According to r²SCAN, IrErGe [Pnma] has a bulk modulus K of 152 GPa.